First-principles data

We ran r2SCAN on AlMnSi2 (space group Cmcm) and found that its unit cell volume is 501.4 Å³, its number of atoms in the cell is 32 and its volume per atom is 15.67 Å³.
When CuSr2 (space group Pnnm) is calculated with MACE-MPA-0 (machine-learned potential), the cell volume is 243.4 Å³, the number of formula units Z is 2 and the volume per atom is 40.57 Å³.
We ran r2SCAN on Ca2La4NOSn2 (space group I4/mmm) and found that its unit cell volume (Z = 2) is 505.8 Å³.
When CdLu2O6Si (space group R-3) is calculated with HSE06, the unit-cell volume (hexagonal axes, 30 atoms) is 346.0 Å³ and the volume per atom is 11.53 Å³.
When CZr (space group P-6m2) is calculated with PBE, the volume of the unit cell is 27.11 Å³ and the number of formula units Z is 1.
When CHf2Sn MAX phase (space group P63/mmc) is calculated with optB86b-vdW, the conventional cell volume (8 atoms) is 137.7 Å³ and the volume per atom is 17.21 Å³.
When CGeSi2 (space group P3m1) is calculated with PBEsol, the unit cell volume is 178.4 Å³ and the number of atoms in the cell is 12.
We ran PBEsol on BeCd2HgMg2S6 (space group Pm) and found that its unit cell volume is 264.8 Å³ and its number of atoms in the cell is 12.
We ran SCAN on Te3Ti (space group P4/mmm) and found that its unit-cell volume (4 atoms) is 113.5 Å³ and its volume per atom is 28.37 Å³.
We ran SevenNet-l3i5 (machine-learned potential) on Ge4Pd3Pt (space group Pm) and found that its unit cell volume is 134.3 Å³ and its number of formula units Z is 1.
When GdH6La (space group R-3m) is calculated with PBE, the volume of the conventional unit cell (hexagonal axes, 24 atoms) is 237.6 Å³.
When ilmenite-type CaPbO3 (space group R-3) is calculated with r2SCAN, the conventional cell volume (hexagonal axes) is 434.1 Å³ and the number of atoms in the cell is 30.